Within HSE06, lanthanum scandium oxide (La3Sc5O12) (space group Ia-3d, No. 230) is found to have a cell volume V of 2270 Å³, a number of formula units Z of 8 and a volume per atom of 14.19 Å³.